Crystal & Method & Conventional cell volume (hexagonal axes, Z = 27) [Å³] \\
\hline
carlinite (Tl₂S) & DFT-HSE06 & 2607 \\